DFT results

DFT-PBE gives Mn6OsPtN2 in P4/mmm, tetragonal (remark: doubtful) a volume of the unit cell (Z = 1) of 116.3 Å³.
DFT (r2SCAN) gives Co5Pd in P4/mmm, tetragonal a volume of the unit cell (Z = 1) of 70.44 Å³.
r2SCAN+rVV10 predicts that AlB in R-3m has a volume of the unit cell (hexagonal axes) of 126.3 Å³ and a number of formula units Z of 6.
DFT-PBEsol predicts that Cs2PbCdBr3Cl3 in Pmmm has a volume of the unit cell of 342.5 Å³, a number of formula units Z of 1 and a volume per atom of 34.25 Å³.
DFT (r2SCAN) predicts that CuAu-I ordered InGaAs2 in P-4m2 has a volume of the unit cell of 102.1 Å³, a number of atoms in the cell of 4 and a volume per atom of 25.53 Å³.
MACE-MPA-0+D3(BJ) (machine-learned potential) predicts that Be3CdO4 in Amm2, orthorhombic has a volume of the unit cell (16 atoms) of 152.8 Å³.
DFT-PBEsol gives wurtzite LaN in P63mc a volume of the unit cell of 85.34 Å³, a number of atoms in the cell of 4 and a volume per atom of 21.34 Å³.
DFT-PBEsol gives Hg3Cd5S7Se in P3m1, trigonal a volume of the unit cell of 407.8 Å³ and a number of formula units Z of 1.